Calculated properties

r2SCAN+U gives HoGaO3 (space group Pnma) a cell volume V (20 atoms) of 216.8 Å³.
r2SCAN-L gives CaPt₂SiZn (space group P4/nmm) a volume of the unit cell (10 atoms) of 181.4 Å³.
CHGNet 0.3.0 (machine-learned potential) gives ThCr2Si2-type As₂BaCo₂ (space group I4/mmm) a unit cell volume of 199.2 Å³ and a number of atoms in the cell of 10.
PBE predicts that Co₄RuSi₁₀ (space group Immm) has a volume of the unit cell of 398.9 Å³, a number of atoms in the cell of 30 and a volume per atom of 13.30 Å³.